Formula & Method & Work of separation [J/m²] & Shortest distance across [Å] & Interface dipole [eV] \\
\hline
C2/c BiVO4(010) on P21/m TiS3(001) & r2SCAN+rVV10 & 0.31 & 2.93 & 0.23 \\